When YFI₂ (P6₃/mmc, #194) is calculated with vdW-DF, the cell volume V (8 atoms) is 239.8 Å³.

We ran r²SCAN+U on Ni₂CoMoO₆ (Pc, #7) and found that its cell volume V is 224.4 Å³, its number of atoms in the cell is 20 and its volume per atom is 11.22 Å³.

When LiFeAs (P4/nmm) is calculated with r²SCAN, the cell volume V is 94.44 Å³, the number of formula units Z is 2 and the volume per atom is 15.74 Å³.

We ran MACE-MPA-0 (machine-learned potential) on KCoF₃ (P4/mmm, #123) and found that its cell volume V is 71.40 Å³, its number of atoms in the cell is 5 and its volume per atom is 14.28 Å³.

When W₂SSe₃ (P1̄, #2) is calculated with rev-vdW-DF2, the cell volume V is 250.5 Å³ and the number of formula units Z is 2.

We ran SevenNet-l3i5 (machine-learned potential) on GaGe₅ (P6̄m2, #187) and found that its cell volume V is 116.8 Å³ and its number of formula units Z is 1.

We ran optB88-vdW on 3R-WS₂ (R3m, #160) and found that its cell volume V (hexagonal axes) is 166.1 Å³ and its number of formula units Z is 3.

When TiSiC₂ (P6₃mc, #186) is calculated with PET-OMat-S (machine-learned potential), the cell volume V (Z = 2) is 95.42 Å³.

We ran r²SCAN+rVV10 on NaGe₃N₄ (Aea2, #41) and found that its cell volume V is 803.2 Å³ and its number of atoms in the cell is 64.

When Tl₃TaS₄ (I4̄3m, #217) is calculated with r²SCAN+rVV10, the cell volume V (Z = 2) is 448.2 Å³.

We ran SevenNet-l3i5 (machine-learned potential) on Ti₂CoCu (P4mm, #99) (remark: doubtful: it relaxed to a cell whose proportions differ from the given one's by over 8%) and found that its cell volume V (Z = 1) is 55.42 Å³ and its volume per atom is 13.86 Å³.

We ran AM05 on V₂CuSi (P4/mmm, #123) and found that its cell volume V (Z = 1) is 48.65 Å³ and its volume per atom is 12.16 Å³.